DFT (PBEsol) run on Cr2MnZr (F-43m) finished: volume of the unit cell (16 atoms) = 210.1 Å³